Computed values

We ran PBEsol, harmonic on Li3PrSb2 (P-3m1) and found that its maximum lattice vibrational frequency at the PBEsol level is 398 cm^-1, its PBEsol frequency of the most unstable phonon mode (negative, or 0 if no mode is unstable) is 0 cm^-1, its lowest Γ-point optical phonon frequency (PBEsol, negative if imaginary) is 90 cm^-1, its phonon band centre of the Sb sublattice (DFT-PBEsol) is 101 cm^-1 and its Sb RMS thermal displacement per Cartesian direction at 298 K from PBEsol is 0.092 Å. When AgIr2Ni (P4/mmm) (constrained to the NiAgCu2 lattice) is calculated with DFT (r2SCAN), the near-Fermi-level density of states (DOS, window half-width ≈ 0.2 eV) is 1.180 states/eV per atom, the maximum local spin moment is 0.001 Bohr magnetons, the polarization-averaged intraband plasma energy is 7.336 eV, the unscreened plasma energy in the basal plane is 7.581 eV, the c-axis unscreened plasma energy is 6.821 eV and the orientation-averaged ρλ product is 4.788 10⁻¹⁶ Ω m². When AcNi2O6Sr (Fm-3m) is calculated with DFT (r2SCAN), the density is 7.75 g/cc, the E_compound − E_competing phases is 67 meV per atom, the cohesive energy is 5.31 eV per atom and the N(E_F) is 0.24 per eV per atom. When AlF4Li (P21/c) is calculated with r2SCAN, of the electrons alone, the birefringence δ is 0.010 and the refractive index n is 1.405. We ran r2SCAN+U on Cr2ClF5 (Pmn21) and found that its net spin moment is 0.00 μ_B/atom. When CaTe2Tl2 (R-3m) is calculated with r2SCAN+rVV10, the mean atomic volume is 34.1 Å³/atom. We ran r2SCAN+U, averaged at 300 K on CdNiO2 (Fd-3m) and found that its mean hole effective mass m_h* is 0.97 mₑ. When BN (Fmm2) is calculated with rev-vdW-DF2, the relative energy vs. the sphalerite-type polymorph is 4.80 meV per atom. We ran DFT (r2SCAN) on B2SZr2 (P-6m2) and found that its mean atomic volume is 13.2 Å³/atom. We ran DFT-PBEsol on LiPd4InSi (P4/mmm) and found that its enthalpy of formation is -0.64 eV per atom. We ran phonons alone in PBEsol, at 300 K, with spin-orbit coupling on Cu2Si2Yb (I4/mmm) and found that its ρ_ph(300 K) with SOC is 8.74 micro-ohm cm. We ran HSE06@PBE on SnPtS4 (P2/m) and found that its computed band gap is 1.33 eV. We ran DFT (r2SCAN) on CaH3Rh (P63/mmc) and found that its density is 4.80 g/cc, its E_compound − E_competing phases is 55 meV per atom, its cohesive energy is 3.50 eV per atom and its N(E_F) is 0.12 per eV per atom. We ran hybrid DFT (HSE06) on CsMoNbO6 (Ima2) and found that its computed band gap is 4.02 eV. When an ultrathin sheet of InTe (two stacked monolayers, same orientation, tellurium over hollow sites) is calculated with PBE+D3(BJ), the computed direct gap E_g,dir is 1.102 eV. We ran r2SCAN+D4 on FHfN (Pmmn) and found that its static dielectric constant ε_0 is 23.0.